Simulation summary

Formula  Space group  Case  experimental value  Method  Remark  Result
MgMo4Ir5  P4/mmm, no. 123  -  -  r2SCAN  -  Re(ε) at 633 nm -0.77; imaginary relative permittivity (2nk) at 633 nm 36
Nb3Se4(10-10) on a NbGa3(112) substrate  -  -  -  r2SCAN+rVV10  -  interfacial work of separation 1.60 J/m^2; smallest cross-interface atomic separation 2.58 Å; contact potential difference Φ(Nb3Se4) − Φ(NbGa3) -0.631 eV
tungsten trioxide (WO3)  P-42_1m, no. 113  (100) surface, outermost layer half a plane of O, subsurface half a plane of O and W, from the bulk band edges  WO3 (P21/c): surface electron affinity 6.4 eV  r2SCAN  -  surface electron affinity χ 6.2 eV
LiSrLaS3  Pnma  -  -  HSE06  -  computed band gap 2.8 eV
GeNb2Te4  P2_1/c, no. 14  -  -  r2SCAN+rVV10 shifted to the HSE06 gap  -  n(589 nm) nearly ⊥ ab 3.96; refractive index n along [010] at λ = 589 nm 4.22; n (λ = 589 nm, E at 5° to a) 5.03
MgAl2GeN4  I-42m  -  -  DD-r2SCANH with spin-orbit coupling  -  DD-r²SCANH direct–fundamental gap difference Eg,dir − Eg 0.00 eV
Al4GeO8  C2/m, no. 12  -  -  r2SCAN  -  non-SOC r2SCAN band gap 4.80 eV
Fe4IrGa  P4/mmm, no. 123  -  -  r2SCAN  -  ħω_p 4.78 eV; rms band velocity at the Fermi level 5.05 ×10⁵ m/s; product of resistivity and mean free path 13.6 ×10⁻¹⁶ Ω m²; smallest principal plasma frequency 4.19 eV; ħω_p (max) 5.04 eV; electrical resistivity times electron mean free path (ρ·λ) for transport along the best axis 12.7 ×10⁻¹⁶ Ω m²
SrAg4Sb2  R-3m  -  -  r2SCAN  -  lowest Γ-point phonon frequency excluding acoustic modes (imaginary reported as negative) 41.57 1/cm
vanadium (V)  Fddd, no. 70  -  -  r2SCAN  -  spectral reflectance R(λ) at 450 nm 59 %; spectral reflectance R(λ) at 550 nm 59 %; spectral reflectance R(λ) at 633 nm 61 %; spectral reflectance R(λ) at 650 nm 62 %
Ti4RuBi2  I4/mcm, no. 140  -  -  r2SCAN  -  number of electrons in occupied 6p states per Bi atom 3.8; Bi 6p-band center vs. EF (occupied states) -3.03 eV
Nb2Co3NiSi6  R3m, no. 160  -  -  PBEsol  -  E_form -0.4 eV per atom
NaGaH3BP2O10  C2/c  -  -  r2SCAN  -  electron effective mass me* at 4° from c 0.46 m₀; effective electron mass in the b direction 0.48 m₀; effective electron mass at 4° to the a* axis 0.67 m₀
BaAlGeH  P3m1, no. 156  -  -  r2SCAN  -  refractive index for light polarized perpendicular to the c axis 3.651; nc 3.218
YTiN  P4/nmm, no. 129  -  -  RPA@r2SCAN  -  E_form -1.2 eV per atom
AgTlS  P4/nmm, no. 129  -  -  rev-vdW-DF2  -  lowest Γ-point phonon frequency excluding acoustic modes (imaginary reported as negative) 37.13 1/cm
Li2Mn2As2H  I4/mmm, no. 139  -  -  r2SCAN  -  DOS(EF) 0.26 per eV per atom
Li12PuN6  R-3, no. 148  -  -  r2SCAN  -  electron effective mass in the ab plane 11 m₀; electron effective mass along c 31 m₀
Rb4Ac3PuS8  R-3m, no. 166  -  -  r2SCAN+rVV10 shifted to the HSE06 gap  -  RI at 589 nm (polarization ⊥ c) 2.08; RI at 589 nm (along c) 1.97
SiSn (Sn fraction 0.033)  Fd-3m, no. 227  random solid solution  -  r2SCAN  -  mixing energy 20.0 meV per atom; solid-solution interaction parameter W 0.622 eV per shared site; D_calc 2.51 g/cm3; relative excess volume V^E/V_Vegard -0.1 %
Rb3NpO4(OH)2·3H2O  C2/c  237Np Mössbauer spectrum  -  r2SCAN  -  Np isomer shift relative to NpAl2 -77 mm/s; nuclear quadrupole coupling constant of neptunium -132.74 mm/s; Np-site Vzz -67.8 ×10²¹ V/m²; EFG asymmetry parameter η at the Np site 0.37
MgZnSe2  Pna21  Se on Zn's site  -  r2SCAN+rVV10 with HSE06 band edges  -  emission FWHM at 300 K for hole capture in charge state -2 0.35 eV
Pd7Bi3  C2/m, no. 12  -  -  r2SCAN  -  DOS(EF) 0.48 per eV per atom
Ca3Se2S  P-3m1, no. 164  -  -  r2SCAN+rVV10  -  electron band mass 0.41 m₀
Bi5CuS8  F-43m, no. 216  -  -  r2SCAN+rVV10  -  band gap pressure coefficient -12.7 meV/GPa; computed bandgap volume deformation potential αV 0.79 eV; computed rate of change of the minimum vertical gap with the natural logarithm of volume 0.43 eV; modulus of hydrostatic compression 62.3 GPa
Y6In2N  Fm-3m, no. 225  -  -  r2SCAN+rVV10  -  D_calc 5.69 g/cm3; energy relative to the most stable decomposition products 61 meV per atom; crystal binding energy relative to isolated atoms 4.80 eV per atom; DOS at the Fermi level 0.76 per eV per atom
Zr3Co2Au3  P-62m, no. 189  -  -  r2SCAN  -  volume-normalised absorption cross-section of a small spherical particle in water over 400–700 nm 13 μm²/μm³; volume-normalised absorption cross-section of a small spherical particle in water over 700–1350 nm 4.3 μm²/μm³
Pd5Cd  Cmmm, no. 65  -  -  HSE06  -  density of states within about 0.2 eV of the Fermi energy 0.623 states/eV per atom
Fd-3m TiW(100) [bcc (100)] on Pnma BiF3(010)  -  -  -  r2SCAN+rVV10 with HSE06 band edges  this method failed a lab check: a barrier's change between two metals on one substrate  hole barrier height 4.66 eV
ordered Zr0.75Ti0.25S2  R-3m, no. 166  -  -  r2SCAN + SOC  The undoped crystal's own electrons and holes change the coefficient by 10 μV/K or more up to 10¹⁸ per cm³ at 600 K and up to 10¹⁹ at 900 K, and the second set's often at heavier doping and lower temperature too. Those values hang on the gap, and on giving electrons and holes the same relaxation time. r2SCAN usually makes a gap too narrow. HSE06 gives these bands a gap of 1.28 eV  undoped electrical conductivity over relaxation time along the a axis at 600 K 0.0055 ×10¹⁸ per Ω m s; undoped electrical conductivity over relaxation time along the a axis at 900 K 0.14 ×10¹⁸ per Ω m s; ratio of c-axis electrical conductivity to relaxation time at 600 K without doping 0.0062 ×10¹⁸ per Ω m s; ratio of c-axis electrical conductivity to relaxation time at 900 K without doping 0.13 ×10¹⁸ per Ω m s
molybdenum difluoride dioxide (MoO2F2)  Pmc2_1, no. 26  -  -  r2SCAN+rVV10 and r2SCAN  -  phonon frequency ω of the mode with the highest Raman intensity 893 1/cm; percentage share of the strongest Raman line in the spectrum's area 44; Raman efficiency of the strongest peak 600 ×10⁻⁹ per cm per sr; total Raman efficiency S_tot 1400 ×10⁻⁹ per cm per sr; average electronic permittivity εel 2.55
CsRbO(11-20)  R3m, no. 160  10.3-Å-thick slab  -  MGGAC  -  valence band maximum below the vacuum level 2.0 eV